Simulation summary

crystal; symmetry; functional; remark; net magnetic moment [μB per formula unit]
tetragonal PrIrSi; P4/nmm; HSE06 hybrid DFT; other calculations of this phase find no net moment; 2.25
RhRu2O6; C2/m; r2SCAN meta-GGA; -; 0.03
monoclinic Sr4Mg3MnF16; Cm; PBE+U; another spin order may be lower; 4.99
tetragonal Cr4ReB3; I4/mcm; r2SCAN meta-GGA; -; 0.00